Computed values

Crystal & Space group & Method & Calculated band gap [eV] \\
\hline
ZrPtPb & F-43m & HSE06 & 1.11 \\